KCaIrH₆ [F4̄3m, no. 216] / r2SCAN / E_above_hull 54 meV atom⁻¹ / E_coh 3.28 eV per atom / theoretical density 4.33 g cm⁻³ / DFT+SOC formation energy -0.601 eV per atom
RbCuMgCl₆ [C2, no. 5] / r2SCAN+rVV10 / E_above_hull 87 meV atom⁻¹ / E_coh 3.11 eV per atom / theoretical density 2.61 g cm⁻³
NbP₂Se₈ [P4̄n2, no. 118] / r2SCAN+rVV10 / E_above_hull 0.0 meV atom⁻¹ / E_coh 3.55 eV per atom / theoretical density 4.23 g cm⁻³
CaZnP₂O₇ [P2₁/c, no. 14] / r2SCAN / E_above_hull 0.0 meV atom⁻¹ / E_coh 5.35 eV per atom / theoretical density 3.52 g cm⁻³
rutile MgF₂ [P4₂/mnm, no. 136] / r2SCAN / E_above_hull 0.0 meV atom⁻¹ / E_coh 4.99 eV per atom / theoretical density 3.18 g cm⁻³ [experiment: cohesive energy 4.91 eV per atom (heats of formation), density 3.148 g/cm³ (sellaite, artificial material)]
C₂H₁₂B₂N₂ [P2₁/c, no. 14] / r2SCAN+rVV10 / E_above_hull 205 meV atom⁻¹ / E_coh 3.90 eV per atom / theoretical density 1.11 g cm⁻³
In₃PaF₈ [Pm3̄m, no. 221] / r2SCAN / E_above_hull 67 meV atom⁻¹ / E_coh 4.63 eV per atom / theoretical density 5.35 g cm⁻³ / DFT+SOC formation energy -2.922 eV per atom
Na3AcO3 [Pm-3m] / r2SCAN / E_above_hull 41 meV atom⁻¹ / E_coh 4.32 eV per atom / theoretical density 4.59 g cm⁻³ / DFT+SOC formation energy -2.139 eV per atom
C₅H₄CuN₃O [Pnma, no. 62] / r2SCAN+rVV10 / E_above_hull 247 meV atom⁻¹ / E_coh 5.03 eV per atom / theoretical density 2.11 g cm⁻³
Ca₂Mn₂Si₃O₁₂ [I4₁/acd, no. 142] / r2SCAN+U / E_above_hull 73 meV atom⁻¹ / theoretical density 3.76 g cm⁻³
Ba₂CdBiP [P2₁/m, no. 11] / r2SCAN+rVV10 / E_above_hull 18 meV atom⁻¹ / E_coh 3.38 eV per atom / theoretical density 5.72 g cm⁻³ / DFT+SOC formation energy -0.995 eV per atom
Ba₄SnF₁₀ [I4/m, no. 87] / r2SCAN / E_above_hull 53 meV atom⁻¹ / E_coh 5.14 eV per atom / theoretical density 4.98 g cm⁻³ / DFT+SOC formation energy -3.790 eV per atom
C20H15NO [P-1] / r2SCAN+rVV10 / E_above_hull 191 meV atom⁻¹ / E_coh 5.34 eV per atom / theoretical density 1.41 g cm⁻³
EuYGe2O7 [C2] / r2SCAN / E_above_hull 28 meV atom⁻¹ / E_coh 5.74 eV per atom / theoretical density 5.23 g cm⁻³
RaV₂(P₂O₇)₂ [P1̄, no. 2] / r2SCAN+U / E_above_hull 0.0 meV atom⁻¹ / theoretical density 3.84 g cm⁻³ / DFT+SOC formation energy -2.700 eV per atom
C₄H₃N₃O [Pna2₁, no. 33] / r2SCAN+rVV10 / E_above_hull 226 meV atom⁻¹ / E_coh 5.16 eV per atom / theoretical density 1.68 g cm⁻³
Tl₃LaTm₂Te₆ [C2/m, no. 12] / r2SCAN+rVV10 (remark: 4f levels left out) / E_above_hull 5 meV atom⁻¹ / theoretical density 7.42 g cm⁻³ / DFT+SOC formation energy -1.203 eV per atom
Tl₂CrZr₂Se₆ [C2/m, no. 12] / r2SCAN+rVV10 / E_above_hull 26 meV atom⁻¹ / E_coh 4.44 eV per atom / theoretical density 6.30 g cm⁻³ / DFT+SOC formation energy -1.085 eV per atom
Rb₂AgLuI₆ [Fm3̄m, no. 225] / r2SCAN+rVV10 / E_above_hull 48 meV atom⁻¹ / E_coh 3.14 eV per atom / theoretical density 4.87 g cm⁻³ / DFT+SOC formation energy -1.308 eV per atom
Fr₂NaAlAs₂ [Ibam, no. 72] / r2SCAN+rVV10 / E_above_hull 0.0 meV atom⁻¹ / theoretical density 5.65 g cm⁻³ / DFT+SOC formation energy -0.714 eV per atom
KNF5 [C2/m] / r2SCAN+rVV10 / E_above_hull 28 meV atom⁻¹ / E_coh 2.65 eV per atom / theoretical density 2.30 g cm⁻³
NaV₃(PO₄)₃ [Ima2, no. 46] / r2SCAN+U / E_above_hull 0.0 meV atom⁻¹ / theoretical density 3.40 g cm⁻³
K₂SrCl₄ [Pbam, no. 55] / r2SCAN+rVV10 / E_above_hull 18 meV atom⁻¹ / E_coh 3.85 eV per atom / theoretical density 2.38 g cm⁻³
Na3LiCuTeO6 [C2] / r2SCAN / E_above_hull 16 meV atom⁻¹ / E_coh 3.92 eV per atom / theoretical density 4.59 g cm⁻³ / DFT+SOC formation energy -1.579 eV per atom